Computed values

non-crystalline Zr18.18Al18.18O63.64, electrons trapped by the film itself, average over sites
functional: HSE06
remark: this method failed its lab check; a learned potential made the glass
Hubbard correlation energy U_eff of the center with charge -1: 0.20 eV